DFT results

## La3Ta2N5S2 (space group I4/mmm)
DFT-r2SCAN results
cell volume: 390.0 Å³
number of formula units Z: 2

## NaAuF5 (space group P-1)
DFT-r2SCAN results
unit cell volume: 199.9 Å³
number of formula units Z: 2

## RbAlSbH (space group P3m1)
r²SCAN0 results
volume of the conventional unit cell (Z = 1): 106.0 Å³

## GaAl4N5 (space group Cmc21)
DFT-r2SCAN results
volume of the conventional unit cell (40 atoms): 424.0 Å³

## tetragonal Mg3Rb9H14F (space group I4/mcm, no. 140)
DFT-r2SCAN results
unit cell volume: 2251 Å³
number of formula units Z: 4

## hexagonal Os3ReTb2 (space group P63/mmc, no. 194)
DFT-PBE results
volume of the conventional unit cell (12 atoms): 220.1 Å³
volume per atom: 18.34 Å³

## triclinic V2HfCeO6 (space group P1, no. 1)
r²SCAN+U results
cell volume V (Z = 1): 122.4 Å³
volume per atom: 12.24 Å³

## SrBeF4 (space group I41/amd)
DFT-r2SCAN results
unit-cell volume: 329.8 Å³
number of atoms in the cell: 24

## rhombohedral TaLi7O6 (space group R3, no. 146)
DFT-HSE06 results
unit cell volume (hexagonal axes): 384.1 Å³
number of atoms in the cell: 42

## monoclinic Sn3Lu2Cs2O10 (space group C2/m, no. 12)
DFT-r2SCAN results
cell volume (34 atoms): 661.3 Å³

## TaNbCN (space group Pmm2)
DFT-PBEsol results
unit-cell volume: 43.79 Å³
number of formula units Z: 1

## orthorhombic Pd3Eu2 (space group Immm, no. 71)
DFT-HSE06 results
volume of the unit cell: 230.2 Å³
number of formula units Z: 2

## monoclinic NaSbO2 (space group C2/c, no. 15)
DFT-r2SCAN results
unit-cell volume: 244.6 Å³
number of formula units Z: 4

## KBiSe2 (space group R-3m)
vdW-DF3-opt2 results
unit-cell volume (hexagonal axes): 359.6 Å³
number of atoms in the cell: 12

## tetragonal ScPSe (space group I4/mmm, no. 139)
PET-OMat-S (machine-learned potential) results
cell volume: 220.0 Å³
number of formula units Z: 4

## rhombohedral RbGeCl3 (space group R3m, no. 160)
DFT-r2SCAN results
unit cell volume (hexagonal axes): 479.4 Å³
number of formula units Z: 3

## cubic RuY (space group Pm-3m, no. 221)
PET-OMAD-S (machine-learned potential) results
unit cell volume: 37.73 Å³
number of atoms in the cell: 2

## trigonal Pt3Ti2S6Se4 (space group P3m1, no. 156)
rev-vdW-DF2 results
volume of the unit cell: 296.7 Å³
number of formula units Z: 1
volume per atom: 19.78 Å³

## trigonal PbTl2Cl6 (space group P-3m1, no. 164)
PET-OMat-S (machine-learned potential) results
volume of the conventional unit cell (9 atoms): 304.3 Å³

## monoclinic HgAgSBr (space group P2/m, no. 10)
r²SCAN+rVV10 results
cell volume V: 204.1 Å³
number of formula units Z: 2
volume per atom: 25.51 Å³

## PbSi5C6 (space group P31m)
DFT-PBEsol results
volume of the conventional unit cell (Z = 1): 136.5 Å³

## tetragonal CeOBiS2 (space group P4/nmm, no. 129)
PET-OMat-S (machine-learned potential) results
unit cell volume: 221.5 Å³
number of atoms in the cell: 10
volume per atom: 22.15 Å³

## monoclinic CrMn2SO7 (space group P21, no. 4)
PBE+U results
volume of the unit cell: 319.4 Å³
number of formula units Z: 2

## dmitryivanovite (Al2CaO4)
HSEsol results
volume of the unit cell: 685.4 Å³
number of atoms in the cell: 56